Ni₂Ca₅Sb (I4/mcm) / r2SCAN / unscreened intraband plasma energy 2.14 eV / minimum unscreened ħω_p over polarizations 1.34 eV / lowest bulk plasmon energy 11.20 eV / absorptance averaged over the solar spectrum in the opaque limit 53 % / luminous transmittance T_lum for a 10 nm thin film 40 % / energy width ΔE of the hyperbolic window 0.00 eV
Rh3Sb2As2 (P21/c) / r2SCAN / unscreened intraband plasma energy 2.76 eV / minimum unscreened ħω_p over polarizations 2.52 eV / lowest bulk plasmon energy 19.45 eV / absorptance averaged over the solar spectrum in the opaque limit 47 % / luminous transmittance T_lum for a 10 nm thin film 23 % / energy width ΔE of the hyperbolic window 0.00 eV